First-principles data

* trigonal CeLi2As2 in P-3m1: DFT-r2SCAN bulk modulus K 52 GPa
* orthorhombic RhMgGe2 in Cmcm: DFT-r2SCAN bulk modulus K 108 GPa